Simulation summary

r²SCAN run on NiCoMn2Se4 (space group I-4) finished: total magnetic moment = 5.00 μB/formula unit
r²SCAN run on TaCoAu (space group I4mm) finished: total magnetic moment = 0.00 μB per formula unit
LDA+U run on Ba3HfTiMnO9 (space group P3m1) (remark: another spin order may be lower) finished: net magnetic moment per formula unit = 3.0 μB
r²SCAN run on W10Ga2C9 (space group P-6m2) finished: net magnetic moment per formula unit = 0.00 μB